Calculated properties

- NbW₃Be₈ (P3m1): r2SCAN meta-GGA mean interband ε2 from 800 to 2500 nm 37
- La₂PdPt₂ (Immm): r2SCAN meta-GGA mean interband ε2 from 800 to 2500 nm 23
- La₃Ru₈B₆ (Fmmm): r2SCAN meta-GGA mean interband ε2 from 800 to 2500 nm 49
- TaAu (P4/nmm): r2SCAN meta-GGA mean interband ε2 from 800 to 2500 nm 22